{"formula": "LaNiGe", "sg": "I41md", "case": "element: Ni", "xc": "r2SCAN, with a core hole", "mean Ni 2p3/2 binding energy with a core hole [eV]": 852.19, "range of the Ni 2p3/2 binding energies over the sites [eV]": 0.00}